Compound & Space group & Theory & Mass of the holes' large polaron [mₑ] \\
\hline
rhombohedral KScSeS & R$\bar{3}$m, no. 166 & r²SCAN+rVV10, with polar phonons by Feynman's polaron & 0.932 \\